Calculations on Y2Cu2Se in R-3m with r²SCAN yield a T_lum (film thickness 10 nm) of 69 %, a hyperbolic window width of 0.00 eV and a mean imaginary part of the interband dielectric function from 800 to 2500 nm of 29. With r2SCAN+rVV10, we obtain for Fr2CuO2 in I4/mmm a T_lum (film thickness 10 nm) of 97 %, a hyperbolic window width of 0.67 eV and a mean imaginary part of the interband dielectric function from 800 to 2500 nm of 0.34. Calculations on intermetallic BaSrAu in P3m1, no. 156 with r2SCAN+rVV10 yield a T_lum (film thickness 10 nm) of 53 %, a hyperbolic window width of 0.00 eV and a mean imaginary part of the interband dielectric function from 800 to 2500 nm of 25. With r²SCAN, we obtain for intermetallic Ru₃Ga₂Al in Cmmm, no. 65 a T_lum (film thickness 10 nm) of 56 %, a hyperbolic window width of 0.00 eV and a mean imaginary part of the interband dielectric function from 800 to 2500 nm of 9.5. With r²SCAN, we obtain for the strontium yttrium sulfide SrY₄S₆ in Cmcm, no. 63 a T_lum (film thickness 10 nm) of 85 %, a hyperbolic window width of 1.38 eV and a mean imaginary part of the interband dielectric function from 800 to 2500 nm of 4.3. Calculations on the calcium palladium silver antimonide Ca₂Pd₃AgSb₄ in P4̄m2, no. 115 with r²SCAN yield a T_lum (film thickness 10 nm) of 56 %, a hyperbolic window width of 0.00 eV and a mean imaginary part of the interband dielectric function from 800 to 2500 nm of 36.